Computed values

Calculations on Rb2RaF4 (space group Pbam) with r2SCAN meta-GGA yield a D_calc of 5.01 g cm⁻³, an energy above the convex hull of competing phases of 56 meV/atom and a cohesion energy of 4.25 eV per atom.
With r2SCAN+U, we obtain for NaCuFe2O4 (space group P-3m1) a D_calc of 4.94 g cm⁻³ and an energy above the convex hull of competing phases of 5 meV/atom.
With r2SCAN meta-GGA, we obtain for V2Fe3IrBe2 (space group Pn-3m) a D_calc of 9.19 g cm⁻³, a cohesion energy of 4.95 eV per atom and a DOS at the Fermi level of 0.54 per eV per atom.
With r2SCAN+rVV10, we obtain for PbNi2TeO6 (space group Cmcm) a D_calc of 6.61 g cm⁻³ and a cohesion energy of 4.49 eV per atom.
With r2SCAN+rVV10, we obtain for Ge5Te2 (space group P-4m2) a D_calc of 5.41 g cm⁻³, an energy above the convex hull of competing phases of 60 meV/atom, a cohesion energy of 3.60 eV per atom and a DOS at the Fermi level of 0.11 per eV per atom.
Calculations on CaNi2Si2 (space group I4/mmm) with r2SCAN meta-GGA yield a D_calc of 4.69 g cm⁻³, a cohesion energy of 4.80 eV per atom and a DOS at the Fermi level of 0.54 per eV per atom.
With r2SCAN+rVV10, we obtain for CrVP2S6 (space group C2) a D_calc of 3.04 g cm⁻³, an energy above the convex hull of competing phases of 52 meV/atom and a cohesion energy of 4.10 eV per atom.
Calculations on CrB-type YSi (space group Cmcm) with r2SCAN meta-GGA yield a D_calc of 4.47 g cm⁻³, an energy above the convex hull of competing phases of -77 meV/atom, a cohesion energy of 5.29 eV per atom and a DOS at the Fermi level of 0.48 per eV per atom. As measured, it has a density of 4.53 g/cm³ (X-ray).
With r2SCAN+rVV10, we obtain for Cs2KBiCl6 (space group P21/c) a D_calc of 3.49 g cm⁻³, an energy above the convex hull of competing phases of 7 meV/atom and a cohesion energy of 3.24 eV per atom.
With r2SCAN meta-GGA, we obtain for Hf2Ni (space group I4/mcm) a D_calc of 12.98 g cm⁻³, an energy above the convex hull of competing phases of 13 meV/atom, a cohesion energy of 6.11 eV per atom and a DOS at the Fermi level of 0.65 per eV per atom.
With DFT (PBE), we obtain for ScNiP (space group P63/mmc) a D_calc of 4.99 g cm⁻³, an energy above the convex hull of competing phases of 54 meV/atom, a cohesion energy of 5.29 eV per atom and a DOS at the Fermi level of 0.49 per eV per atom.
Calculations on TbVB4 (space group Cmmm) with DFT (PBE) yield a D_calc of 6.93 g cm⁻³, an energy above the convex hull of competing phases of -11 meV/atom and a DOS at the Fermi level of 0.20 per eV per atom.
Calculations on orthorhombic YFeO3 (space group Pnma) with r2SCAN+rVV10 yield a D_calc of 5.76 g cm⁻³, an energy above the convex hull of competing phases of -14 meV/atom and a cohesion energy of 6.44 eV per atom. Measurements on it find a density of 5.667 g/cm³ (perovskite, from unit-cell volume).
Calculations on LiBe2Zn2P3 (space group R-3m) with r2SCAN meta-GGA yield a D_calc of 3.30 g cm⁻³ and a cohesion energy of 3.19 eV per atom.
Calculations on ordered Ba0.25Sr0.75 (space group Pm-3m) with r2SCAN meta-GGA yield a D_calc of 2.80 g cm⁻³.
With DFT (PBE), we obtain for ordered Cs0.5Na0.5 (space group F-43m) a D_calc of 1.11 g cm⁻³, an energy above the convex hull of competing phases of 229 meV/atom and a cohesion energy of 0.67 eV per atom.